Calculated properties

monoclinic Cs₂NaVO₄ (P2₁/m) was studied in r2SCAN shifted to the HSE06 gap, where its b-axis refractive index at 589 nm equals 1.80, its refractive index at 589 nm in a direction 8° from the a axis equals 1.81 and its 589 nm index of refraction with vibration direction nearly normal to (001) equals 1.82.
Within r2SCAN shifted to the HSE06 gap, monoclinic Na₃Sc₂AlSe₆ (C2/m) is found to have a refractive index n for 589 nm light polarised normal to (001) of 2.48, a b-axis refractive index at 589 nm of 2.80 and an index of refraction for a-polarized light (589 nm) of 2.80.
Within r2SCAN+rVV10 shifted to the HSE06 gap, Cs8Au3I4 (C2/m) is found to have a RI at 589 nm (13° from the c axis) of 1.79, a b-axis refractive index at 589 nm of 1.82 and a refractive index at 589 nm in a direction 57° from the a axis of 1.85.
Rb3NaFe2Cl8 (C2/m) was studied in r2SCAN+U+rVV10 shifted to the HSE06 gap, where its refractive index at 589 nm in a direction 11° from the a axis equals 1.64, its b-axis refractive index at 589 nm equals 1.64 and its RI at 589 nm (11° from the c axis) equals 1.68.
BiGaTe2 (R-3m) was studied in r2SCAN+rVV10 shifted to the HSE06 gap, where its refractive index at 589 nm (E ⊥ c) equals 2.95 and its RI at 589 nm (along c) equals 2.35.
orthorhombic BaMgS₂ (Cmcm) was studied in r2SCAN+rVV10 shifted to the HSE06 gap, where its index of refraction for a-polarized light (589 nm) equals 2.18, its b-axis refractive index at 589 nm equals 2.18 and its RI at 589 nm (along c) equals 2.15.
Nd4Zr3TiO14 (R-3m) was studied in r2SCAN shifted to the HSE06 gap, where its refractive index at 589 nm (E ⊥ c) equals 2.09 and its RI at 589 nm (along c) equals 2.11.
monoclinic CaNbWO₆ (Pc) was studied in r2SCAN+U shifted to the HSE06 gap, where its refractive index at 589 nm in a direction 54° from the a axis equals 2.09, its b-axis refractive index at 589 nm equals 2.19 and its RI at 589 nm (28° from the c axis) equals 2.46.
hexagonal TlGaSiO₄ (P6₃) was studied in r2SCAN shifted to the HSE06 gap, where its refractive index at 589 nm (E ⊥ c) equals 1.85 and its RI at 589 nm (along c) equals 1.82.
trigonal NaMgCrCl₆ (P-31c) was studied in r2SCAN+U shifted to the HSE06 gap, where its refractive index at 589 nm (E ⊥ c) equals 1.82 and its RI at 589 nm (along c) equals 1.79.
Within r2SCAN+rVV10 shifted to the HSE06 gap, triclinic NaZn₂(SO₃)₂(OH)·H₂O (P-1) is found to have a refractive index at 589 nm in a direction 47° from the b axis of 1.65, a RI at 589 nm (42° from the c axis) of 1.74 and a refractive index at 589 nm in a direction 18° from the a axis of 1.75.
monoclinic Bi₂MgPdO₆ (P2₁/c) was studied in r2SCAN shifted to the HSE06 gap, where its 589 nm index of refraction with vibration direction nearly normal to (001) equals 2.83, its b-axis refractive index at 589 nm equals 2.85 and its refractive index at 589 nm in a direction 4° from the a axis equals 3.16.